First-principles data

We ran r²SCAN on VCoP2 [P-3m1] and found that its shear elastic modulus is 93.1 GPa and its elastic modulus is 229 GPa. When Li3Al2VO6 [C2/m] is calculated with r2SCAN+U, the enthalpy of formation is -2.83 eV per atom.